Computed values

Task: estimate the r2SCAN result for SnIn3Pt4Ba2 (P-4m2, No. 115).
Answer: ρλ along the worst axis 45.5 ×10⁻¹⁶ Ω m²

Q: What does DD-PBE0 give for Al2SbP (I-42d, No. 122)?
A: The theoretical lowest direct band-gap energy E_dir is 1.223 eV and the median photon energy hν for optical transitions is 4.696 eV.

Task: estimate the optPBE-vdW result for Ba2GeI6 (R-3m, No. 166).
Answer: V/N 48 Å³/atom

Q: What does r2SCAN give for a neutral O-site vacancy in Zr3Ba4O10 (I4/mmm, No. 139) (lattice site 4e, (x, y, z) = (0, 0, 0.21), at the O-rich chemical potential)?
A: The energy of formation with atoms fixed at their unrelaxed positions is 6.80 eV and the variation of the total magnetic moment is 0.0 μ_B.

Q: What does r²SCAN+rVV10 with HSE06 band edges give for P42/mnm TiO2(100) on P212121 BaGeO3(001)?
A: The barrier height for holes going from TiO2 to BaGeO3 is 1.47 eV and the barrier height for electrons going from BaGeO3 to TiO2 is -0.657 eV.

Task: estimate the r2SCAN result for Th2FeSe5 (C2/c, No. 15) (for T = 300 K).
Answer: lattice thermal conductivity along the a axis within a single 100 nm grain 1.0 W/(m K), lattice contribution to the thermal conductivity along b within one grain of size 100 nm 0.81 W/(m K) and lattice contribution to the thermal conductivity along c within one grain of size 100 nm 1.2 W/(m K)

Task: estimate the r2SCAN result for CuVSi (C2/c, No. 15).
Answer: V/N 13 Å³/atom

Task: estimate the r²SCAN and r²SCAN+rVV10 result for SrY2Se4 (Pnma).
Answer: ion-clamped dielectric constant 6.21, ionic contribution to the dielectric constant 9.35, refractive index (RI) 2.49, birefringence Δn 0.072, R (below Eg) 0.183 and electronic polarizability volume 29.2 Å³ per formula unit

Task: estimate the vdW-DF2 result for rhombohedral BiFeO3 (R3c).
Answer: μ_spin(Fe) 3.48 μ_B
Experiment gives BiFeO3 (R3c) an ordered moment of 3.8 μB (for Fe, approximate).

Task: estimate the r2SCAN result for Zn3Ni2Ca4 (C2/m, No. 12) (remark: metallic, and in good metals electrons carry most of the heat).
Answer: Pugh ratio (K/G) 1.90, longitudinal sound velocity vL 4.22 km s⁻¹, transverse acoustic velocity 2.35 km s⁻¹, average speed of sound 2.61 km s⁻¹, θ_Debye 276 K and lower limit of lattice thermal conductivity 0.62 W/(m K)

Q: What does r²SCAN+U+rVV10 give for VRbBr3 (P63cm, No. 185)?
A: The average Bader volume of Rb is 29.2 Å³, the average Bader volume of V is 11.8 Å³ and the average Bader volume of Br is 35.7 Å³.

Q: What does LDA give for Al2GaC (R-3m, No. 166) (remark: doubtful: it includes the strain energy of another functional's geometry)?
A: The E_f is 0.0 eV atom⁻¹.

Q: What does r2SCAN give for VMgNaO4 (Cmcm, No. 63)?
A: The modulus of elasticity in shear is 48 GPa and the Young's modulus (Y) is 124 GPa.

Q: What does r²SCAN+rVV10 give for the (2-1-13) face of Zr2Te3 (R-3, No. 148) (outermost layer Zr, subsurface 2 Te)?
A: The work function φ is 4.2 eV.

Task: estimate the r2SCAN result for Na2Cu(OH)4 (Pna21).
Answer: magnetization 0.12 T

Task: estimate the r2SCAN result for GaP (Cmc21, No. 36).
Answer: Debye temperature ΘD from the average sound velocity 454.3 K
Experimentally, GaP (sphalerite, F-43m) has a Debye temperature of 446 K.

Task: estimate the r²SCAN+rVV10 result for BiIn2La (P4/mmm, No. 123).
Answer: V/N 28 Å³/atom

Q: What does r2SCAN give for alpha′-Ga2S3 (Cc, No. 9) (for T = 600 K)?
A: The median mean free path of heat-carrying phonons is 51 nm, the v_median of heat-carrying phonons is 2.5 km s⁻¹ and the thermal-conductivity-weighted median phonon lifetime is 16 ps.

Task: estimate the r²SCAN+rVV10 result for In3CuSb2Te2 (C2, No. 5).
Answer: net magnetic moment μ 0.0 μ_B/atom

Task: estimate the r2SCAN result for a-Si0.84P0.16O2.08 (remark: a learned potential made the glass).
Answer: static k value 3.938

Q: What does r²SCAN+SOC give for Ni5Fe2Zr2 (C2/m, No. 12)?
A: The spin magnetization is 0.59 T.

Task: estimate the HSE06 result for PtLaSr2O6 (P21/c, No. 14).
Answer: theoretical direct gap Eg^dir 1.01 eV

Task: estimate the r2SCAN result for Ta3Sr2KO10 (P4/mmm, No. 123).
Answer: theoretical direct gap Eg^dir 2.91 eV and theoretical E_gap with SO coupling 2.58 eV

Task: estimate the r2SCAN result for TiRb2TeO6 (R3, No. 146) (for T = 300 K).
Answer: median heat-carrier speed in the least thermally conductive direction 1.6 km s⁻¹ and κ-weighted median phonon lifetime for transport along the least conductive direction 8.9 ps

Q: What does r2SCAN give for ZnBaOS (Cmcm, No. 63)?
A: The hydrostatic pressure coefficient of the energy gap is -24.3 meV/GPa, the theoretical hydrostatic deformation potential of the gap (dE_g/dlnV) is 1.62 eV, the theoretical rate of change of the minimum vertical gap with the natural logarithm of volume is -3.88 eV and the bulk modulus −V(∂P/∂V) is 66.5 GPa.

Task: estimate the r2SCAN result for Pd7Se2 (P21/c) (at 300 K) (remark: metallic, and in good metals electrons carry most of the heat; the lattice part leaves out scattering by electrons, so may be too high).
Answer: carrier thermal conductivity LσT at 300 K calculated with PBEsol 8.8 W/(m K), lattice thermal conductivity along the a axis within a single 100 nm grain 0.75 W/(m K), lattice contribution to the thermal conductivity along b within one grain of size 100 nm 0.88 W/(m K) and lattice contribution to the thermal conductivity along c within one grain of size 100 nm 0.65 W/(m K)

Task: estimate the r²SCAN+D3(BJ)-ATM result for Sn2CdMgP4 (I-4, No. 82) (remark: without LO-TO splitting).
Answer: top zone-centre optical mode 370 cm-1

Q: What does HSE06 give for ScYCa4Se6 (C2/m, No. 12)?
A: The E_f is -2.0 eV atom⁻¹.

Task: estimate the r²SCAN+rVV10 with HSE06 band edges result for Ni vacancy in Cs2Ni3S4 (P63/mmc) (remark: further charges may be stable).
Answer: relaxation energy E_rel (hole capture, initial charge -1) 0.15 eV, mean energy of the phonons coupled to hole capture by a centre of charge -1 20 meV, lower bound on the HR factor for hole capture at charge -1 7.6 and emission linewidth at 300 K for hole capture by the -1 charge state 0.21 eV

Q: What does r2SCAN give for MnNbB4 (P6/mmm, No. 191)?
A: The ε2 at 3 eV excluding the intraband (Drude) term is 13 and the ε2 at 5 eV excluding the intraband (Drude) term is 9.2.

Task: estimate the r²SCAN with HSE06 band edges result for a native Zn interstitial in minrecordite CaZnC2O6 (at the chemical potential limit most favorable to the defect) (remark: further charges may be stable).
Answer: defect formation energy E^f for a mid-gap Fermi level 3.79 eV

Task: estimate the PBEsol result for La2AgP2O (C2/m) (remark: without LO-TO splitting).
Answer: top zone-centre optical mode 443 cm-1